We ran r²SCAN on Ti$_{2}$Ta$_{2}$Zn in #69 and found that its titanium electric field gradient (V$_{zz}$) is -1.57 ×10²¹ V/m², its Ti quadrupolar asymmetry parameter η$_{Q}$ is 0.89, its absolute value of the nuclear quadrupole coupling constant of titanium is 9.35 MHz, its highest ν$_{NQR}$(Ti) is 1.84 MHz, its tantalum electric field gradient (V$_{zz}$) is -10.9 ×10²¹ V/m² and its Ta quadrupolar asymmetry parameter η$_{Q}$ is 0.14. We ran r²SCAN on CrGa3 in P42/mnm and found that its chromium electric field gradient (V$_{zz}$) is 1.55 ×10²¹ V/m², its Cr quadrupolar asymmetry parameter η$_{Q}$ is 0.19, its absolute value of the nuclear quadrupole coupling constant of chromium is 5.63 MHz and its highest ν$_{NQR}$(Cr) is 2.83 MHz. We ran r²SCAN on Sc7Ni3 in P63mc and found that its nickel electric field gradient (V$_{zz}$) is 6.72 ×10²¹ V/m², its Ni quadrupolar asymmetry parameter η$_{Q}$ is 0.19, its absolute value of the nuclear quadrupole coupling constant of nickel is 26.3 MHz and its highest ν$_{NQR}$(Ni) is 13.2 MHz. When CaRhIn in #62 is calculated with r²SCAN, the indium electric field gradient (V$_{zz}$) is -6.37 ×10²¹ V/m², the In quadrupolar asymmetry parameter η$_{Q}$ is 0.30, the absolute value of the nuclear quadrupole coupling constant of indium is 119 MHz and the highest ν$_{NQR}$(In) is 19.7 MHz. When La$_{3}$RuAl$_{3}$Si$_{2}$ in #189 is calculated with r²SCAN, the silicon electric field gradient (V$_{zz}$) is -4.43 ×10²¹ V/m² and the Si quadrupolar asymmetry parameter η$_{Q}$ is 0.00. When Tl$_{3}$GdS$_{3}$ in #11 is calculated with r²SCAN+rVV10, the gadolinium electric field gradient (V$_{zz}$) is 3.02 ×10²¹ V/m², the Gd quadrupolar asymmetry parameter η$_{Q}$ is 0.28, the absolute value of the nuclear quadrupole coupling constant of gadolinium is 92.9 MHz and the highest ν$_{NQR}$(Gd) is 47.0 MHz. When YPdAg2 in I4/mmm is calculated with r²SCAN, the silver electric field gradient (V$_{zz}$) is 0.13 ×10²¹ V/m² and the Ag quadrupolar asymmetry parameter η$_{Q}$ is 0.00. When CeAgP$_{4}$O$_{12}$ in #14 is calculated with r²SCAN+U, the silver electric field gradient (V$_{zz}$) is 4.13 ×10²¹ V/m² and the Ag quadrupolar asymmetry parameter η$_{Q}$ is 0.32. We ran r²SCAN on Mn2NiPd6 in Fmmm and found that its manganese electric field gradient (V$_{zz}$) is -1.30 ×10²¹ V/m², its Mn quadrupolar asymmetry parameter η$_{Q}$ is 0.03, its absolute value of the nuclear quadrupole coupling constant of manganese is 10.3 MHz, its highest ν$_{NQR}$(Mn) is 3.10 MHz, its nickel electric field gradient (V$_{zz}$) is -7.32 ×10²¹ V/m² and its Ni quadrupolar asymmetry parameter η$_{Q}$ is 0.15. We ran r²SCAN on BaSr$_{3}$Ca$_{12}$ in #123 and found that its barium electric field gradient (V$_{zz}$) is 0.38 ×10²¹ V/m², its Ba quadrupolar asymmetry parameter η$_{Q}$ is 0.00, its absolute value of the nuclear quadrupole coupling constant of barium is 2.19 MHz and its highest ν$_{NQR}$(Ba) is 1.09 MHz. We ran r²SCAN+rVV10 on Na2TlAgCl6 in R3 and found that its thallium electric field gradient (V$_{zz}$) is 0.177 ×10²¹ V/m², its Tl quadrupolar asymmetry parameter η$_{Q}$ is 0.00, its silver electric field gradient (V$_{zz}$) is 0.49 ×10²¹ V/m² and its Ag quadrupolar asymmetry parameter η$_{Q}$ is 0.00. We ran r²SCAN+rVV10 on Cs$_{3}$La$_{2}$YTe$_{6}$ in #12 and found that its lanthanum electric field gradient (V$_{zz}$) is 2.33 ×10²¹ V/m², its La quadrupolar asymmetry parameter η$_{Q}$ is 0.07, its absolute value of the nuclear quadrupole coupling constant of lanthanum is 11.6 MHz, its highest ν$_{NQR}$(La) is 2.48 MHz, its yttrium electric field gradient (V$_{zz}$) is 0.29 ×10²¹ V/m² and its Y quadrupolar asymmetry parameter η$_{Q}$ is 0.61. When Cs2BeGeTe4 in Fddd is calculated with r²SCAN+rVV10, the cesium electric field gradient (V$_{zz}$) is 4.88 ×10²¹ V/m², the Cs quadrupolar asymmetry parameter η$_{Q}$ is 0.45, the absolute value of the nuclear quadrupole coupling constant of cesium is 0.404 MHz, the highest ν$_{NQR}$(Cs) is 0.085 MHz, the beryllium electric field gradient (V$_{zz}$) is -0.039 ×10²¹ V/m² and the Be quadrupolar asymmetry parameter η$_{Q}$ is 0.47. We ran r²SCAN on VCoIr in #194 and found that its vanadium electric field gradient (V$_{zz}$) is 3.16 ×10²¹ V/m², its V quadrupolar asymmetry parameter η$_{Q}$ is 0.00, its absolute value of the nuclear quadrupole coupling constant of vanadium is 3.98 MHz, its highest ν$_{NQR}$(V) is 0.853 MHz, its cobalt electric field gradient (V$_{zz}$) is 5.15 ×10²¹ V/m² and its Co quadrupolar asymmetry parameter η$_{Q}$ is 0.00. When Pd$_{3}$GaSn$_{2}$ in #63 is calculated with r²SCAN, the gallium electric field gradient (V$_{zz}$) is -4.49 ×10²¹ V/m², the Ga quadrupolar asymmetry parameter η$_{Q}$ is 0.01, the absolute value of the nuclear quadrupole coupling constant of gallium is 18.6 MHz, the highest ν$_{NQR}$(Ga) is 9.29 MHz, the tin electric field gradient (V$_{zz}$) is -7.06 ×10²¹ V/m² and the Sn quadrupolar asymmetry parameter η$_{Q}$ is 0.80. When Na3CeF7 in Cm is calculated with r²SCAN, the cerium electric field gradient (V$_{zz}$) is 5.69 ×10²¹ V/m² and the Ce quadrupolar asymmetry parameter η$_{Q}$ is 0.80. When Ac2MnScO6 in P4/mmm is calculated with r²SCAN+U, the manganese electric field gradient (V$_{zz}$) is -0.60 ×10²¹ V/m², the Mn quadrupolar asymmetry parameter η$_{Q}$ is 0.00, the absolute value of the nuclear quadrupole coupling constant of manganese is 4.79 MHz, the highest ν$_{NQR}$(Mn) is 1.44 MHz, the scandium electric field gradient (V$_{zz}$) is 2.83 ×10²¹ V/m² and the Sc quadrupolar asymmetry parameter η$_{Q}$ is 0.00. When Mn$_{2}$NiSb$_{6}$ in #162 is calculated with r²SCAN, the manganese electric field gradient (V$_{zz}$) is -1.98 ×10²¹ V/m², the Mn quadrupolar asymmetry parameter η$_{Q}$ is 0.00, the absolute value of the nuclear quadrupole coupling constant of manganese is 15.8 MHz, the highest ν$_{NQR}$(Mn) is 4.73 MHz, the nickel electric field gradient (V$_{zz}$) is -2.90 ×10²¹ V/m² and the Ni quadrupolar asymmetry parameter η$_{Q}$ is 0.00. When BaSnAs2 in I-42d is calculated with r²SCAN+rVV10, the arsenic electric field gradient (V$_{zz}$) is -16.1 ×10²¹ V/m², the As quadrupolar asymmetry parameter η$_{Q}$ is 0.99, the absolute value of the nuclear quadrupole coupling constant of arsenic is 121 MHz and the highest ν$_{NQR}$(As) is 69.6 MHz. When Tl$_{4}$PoCl$_{2}$ in #122 is calculated with r²SCAN+rVV10, the thallium electric field gradient (V$_{zz}$) is -14.1 ×10²¹ V/m², the Tl quadrupolar asymmetry parameter η$_{Q}$ is 0.83, the polonium electric field gradient (V$_{zz}$) is -4.88 ×10²¹ V/m², the Po quadrupolar asymmetry parameter η$_{Q}$ is 0.00, the chlorine electric field gradient (V$_{zz}$) is -1.02 ×10²¹ V/m² and the Cl quadrupolar asymmetry parameter η$_{Q}$ is 0.91. We ran r²SCAN+rVV10 on LiBiMgBr$_{6}$ in #163 and found that its bromine electric field gradient (V$_{zz}$) is -21.4 ×10²¹ V/m², its Br quadrupolar asymmetry parameter η$_{Q}$ is 0.74, its absolute value of the nuclear quadrupole coupling constant of bromine is 160 MHz and its highest ν$_{NQR}$(Br) is 86.8 MHz. We ran r²SCAN+rVV10 on CdAlSbPo in #160 and found that its antimony electric field gradient (V$_{zz}$) is -3.51 ×10²¹ V/m², its Sb quadrupolar asymmetry parameter η$_{Q}$ is 0.00, its absolute value of the nuclear quadrupole coupling constant of antimony is 46.1 MHz, its highest ν$_{NQR}$(Sb) is 13.8 MHz, its polonium electric field gradient (V$_{zz}$) is 32.6 ×10²¹ V/m² and its Po quadrupolar asymmetry parameter η$_{Q}$ is 0.00. We ran r²SCAN+rVV10 on C$_{16}$H$_{14}$I$_{2}$N$_{2}$ in #14 and found that its nitrogen electric field gradient (V$_{zz}$) is -8.84 ×10²¹ V/m², its N quadrupolar asymmetry parameter η$_{Q}$ is 0.26, its absolute value of the nuclear quadrupole coupling constant of nitrogen is 4.37 MHz, its highest ν$_{NQR}$(N) is 3.57 MHz, its iodine electric field gradient (V$_{zz}$) is 111 ×10²¹ V/m² and its I quadrupolar asymmetry parameter η$_{Q}$ is 0.12. We ran r²SCAN+rVV10 on Ba6SbSe2I3 in C2/m and found that its antimony electric field gradient (V$_{zz}$) is 2.89 ×10²¹ V/m², its Sb quadrupolar asymmetry parameter η$_{Q}$ is 0.06, its absolute value of the nuclear quadrupole coupling constant of antimony is 37.9 MHz, its highest ν$_{NQR}$(Sb) is 11.4 MHz, its selenium electric field gradient (V$_{zz}$) is 2.03 ×10²¹ V/m² and its Se quadrupolar asymmetry parameter η$_{Q}$ is 0.04.